crystal & symmetry & case & functional & remark & result \\
\hline
V$_4$Mo$_3$Al & #123 & - & r²SCAN & - & magnitude of C$_Q$(Al) 0.568 MHz; frequency of the uppermost Al NQR line 0.170 MHz \\
CoIr$_5$ & #189 & - & r²SCAN & - & Fermi-level DOS projected onto Co 3d orbitals (per eV per Co atom) 0.94; Fermi-level DOS projected onto Ir 5d orbitals (per eV per Ir atom) 0.76 \\
Y2ScGe2 & P4/mbm & - & r²SCAN & - & Fermi-level DOS projected onto Y 4d orbitals (per eV per Y atom) 0.64; Fermi-level DOS projected onto Sc 3d orbitals (per eV per Sc atom) 1.07; Fermi-level DOS projected onto Ge 4s orbitals (per eV per Ge atom) 0.016; Fermi-level DOS projected onto Ge 4p orbitals (per eV per Ge atom) 0.22 \\
CaY$_3$Mg$_6$ & #11 & - & r²SCAN & - & product of resistivity and electron mean free path along the least favourable axis 37.9 ×10⁻¹⁶ Ω m²; spin polarization of the current -2 % \\
Nb$_5$Si & #65 & - & r²SCAN & - & Im ε$_{inter}$ at ħω = 0.5 eV 114; Im ε$_{inter}$ at ħω = 0.75 eV 73; Im ε$_{inter}$ at ħω = 1 eV 53; Im ε$_{inter}$ at ħω = 1.25 eV 49; Im ε$_{inter}$ at ħω = 1.5 eV 49; Im ε$_{inter}$ at ħω = 2 eV 26 \\
SrCaLa$_2$ & #160 & - & r²SCAN & - & Fermi-level DOS projected onto Sr 4d orbitals (per eV per Sr atom) 0.71; Fermi-level DOS projected onto Ca 3d orbitals (per eV per Ca atom) 0.38; Fermi-level DOS projected onto La 5d orbitals (per eV per La atom) 0.70; Fermi-level DOS projected onto La 4f orbitals (per eV per La atom) 0.076 \\
VCo$_3$Al$_2$ & #123 & on the lattice of VCo3Ga2 & r²SCAN & - & minimum optical phonon frequency ω$_{min}$ at the Γ point (imaginary modes negative) 136.6 cm-1 \\
YNiSi$_3$ & #107 & - & r²SCAN & - & Fermi-level DOS projected onto Y 4d orbitals (per eV per Y atom) 0.27; Fermi-level DOS projected onto Ni 3d orbitals (per eV per Ni atom) 0.18; Fermi-level DOS projected onto Si 3p orbitals (per eV per Si atom) 0.16 \\
Sc2PtAl & P4/mmm & - & r²SCAN & - & D(E$_F$) 0.34 per eV per atom \\
Mg$_4$AgIn$_2$ & #65 & - & r²SCAN & - & shear modulus G 24.2 GPa; elastic modulus 62.0 GPa; Poisson's ratio 0.28; density 4.57 g/cm³; bulk modulus 45.8 GPa; Ranganathan–Ostoja-Starzewski anisotropy index 0.49 \\
KBO$_2$ & #167 & at 300 K & r²SCAN & - & intragrain lattice thermal conductivity along a for a grain size of 100 nm 1.1 W m⁻¹ K⁻¹; grain-interior phonon thermal conductivity parallel to b at 100 nm grain size 1.1 W m⁻¹ K⁻¹ \\
orthorhombic BaB$_2$Se$_6$(001)/half-Heusler DyNiSb(110) heterostructure & - & - & r2SCAN+rVV10 with HSE06 band edges & 4f levels left out & hole barrier from the film into the substrate -1.21 eV; electron barrier from the substrate into the film 0.952 eV \\